First-principles data

| Compound | Method | Remark | Result |
|---|---|---|---|
| Y2C3(110)/Au2O3(110) | r²SCAN+rVV10 | this method failed a lab check: work of separation | interfacial work of separation 6.77 J/m² |
| YCuS2(001)/Te(10-10) | r²SCAN+rVV10 | - | interfacial work of separation 0.27 J/m²; shortest interatomic distance across the interface 2.57 Å; interface dipole potential step ΔV 0.38 eV |
| CuGaSe2(110)/InGaP2(112) [zincblende (110)], lattice match 2 | r²SCAN+rVV10 | - | interfacial work of separation 1.46 J/m²; shortest interatomic distance across the interface 2.21 Å; interfacial dipole shift 0.14 eV |
| Zn3P2(101)/YSF(0001) | r²SCAN+rVV10 | - | interfacial work of separation 0.66 J/m²; shortest interatomic distance across the interface 1.97 Å; interface dipole potential step ΔV -0.74 eV |
| LaOF(101)/WS2(0001) | r²SCAN+rVV10 | - | interfacial work of separation 0.350 J/m²; shortest interatomic distance across the interface 2.91 Å; interface dipole potential step ΔV -0.0663 eV |
| Te2O5(100)/rhombohedral Al2O3(0001), lattice match 3 | r²SCAN+rVV10 | - | interfacial work of separation 1.25 J/m²; shortest interatomic distance across the interface 1.80 Å; interface dipole potential step ΔV 1.73 eV |
| Ti3AlC(100)/AlSb(110) | r²SCAN+rVV10 | this method failed a lab check: work of separation | interfacial work of separation 1.94 J/m² |
| CuZn(110)/anti-rutile-type Ti2N(111) interface | r²SCAN+rVV10 | - | interfacial work of separation 2.46 J/m²; adhesion energy W_ad (capped at twice the metal's surface energy) 2.46 J/m²; Young's contact angle 58 degrees; interfacial distance 2.23 Å |
| TiSi2(021) [Cmcm]/rhombohedral LaAlO3(11-20) | r²SCAN+rVV10 | this method failed a lab check: work of separation | interfacial work of separation 1.35 J/m² |
| ScTaO4(110)/PbSe(110) | r²SCAN+rVV10 | - | interfacial work of separation 0.51 J/m²; shortest interatomic distance across the interface 2.38 Å; interface dipole potential step ΔV -0.12 eV |
| Fe(110)/Si-ended X1 oxyorthosilicate-type La2SiO5(010) interface | r²SCAN+rVV10 | this method failed a lab check: a work of adhesion's change between two substrates | interfacial work of separation 1.12 J/m²; adhesion energy W_ad (capped at twice the metal's surface energy) 1.12 J/m²; Young's contact angle 127 degrees |
| MgAu(111)/Ru(0001) | r²SCAN+rVV10 | - | interfacial work of separation 2.89 J/m²; shortest interatomic distance across the interface 2.74 Å; V_CPD -0.811 eV |
| cubic ZrO2(111)/SnSb2Te4(0001) | r²SCAN+rVV10 | - | interfacial work of separation 0.40 J/m²; shortest interatomic distance across the interface 2.90 Å; interface dipole potential step ΔV 0.26 eV |
| CaPdF6(01-12)/SnTe(110) | r²SCAN+rVV10 | - | interfacial work of separation 1.68 J/m²; shortest interatomic distance across the interface 2.00 Å; interface dipole potential step ΔV 1.79 eV |
| Nb(110)/triclinic HfZrO4(110) [baddeleyite (110)], lattice match 3 | r²SCAN+rVV10 | this method failed a lab check: work of separation | interfacial work of separation 2.07 J/m² |
| RbSmO2(10-14)/Si(110) | r²SCAN+rVV10 | - | interfacial work of separation 1.19 J/m²; shortest interatomic distance across the interface 1.65 Å; interface dipole potential step ΔV -3.34 eV |
| TiIr3(110)/AuSn(0001) | r²SCAN+rVV10 | - | interfacial work of separation 3.37 J/m²; shortest interatomic distance across the interface 2.59 Å; V_CPD 0.422 eV |
| RbBr(110)/RbHoSe2(10-11) | r²SCAN+rVV10 | - | interfacial work of separation 0.354 J/m²; shortest interatomic distance across the interface 3.04 Å; interface dipole potential step ΔV -0.133 eV |
| Pt(001)/zircon-type HfSiO4(100) interface | r²SCAN+rVV10 | this method failed a lab check: a work of adhesion's change between two substrates | interfacial work of separation 1.08 J/m²; adhesion energy W_ad (capped at twice the metal's surface energy) 1.08 J/m²; Young's contact angle 125 degrees |
| cubic PbTiO3(100)/trigonal La2O3(0001) | r²SCAN+rVV10 | - | interfacial work of separation 1.51 J/m²; shortest interatomic distance across the interface 1.91 Å; interface dipole potential step ΔV 0.563 eV |
| In(101)/B-ended aluminium diboride-type MgB2(0001) interface | r²SCAN+rVV10 | - | interfacial work of separation 2.34 J/m²; adhesion energy W_ad (capped at twice the metal's surface energy) 1.03 J/m²; Young's contact angle 0 degrees; interfacial distance 2.20 Å |
| BeTe(110)/YPtSb(110) | r²SCAN+rVV10 | - | interfacial work of separation 0.77 J/m²; shortest interatomic distance across the interface 2.24 Å; interface dipole potential step ΔV 0.60 eV |
| P4/nbm BaAl2Te4(100) on P-4m2 InGaSb2(100) [zincblende (110)] | r²SCAN+rVV10 | - | interfacial work of separation 0.22 J/m²; shortest interatomic distance across the interface 2.88 Å; interface dipole potential step ΔV -0.44 eV |
| Ni3P(110)/FeSi(110) | r²SCAN+rVV10 | this method failed a lab check: work of separation | interfacial work of separation 2.96 J/m² |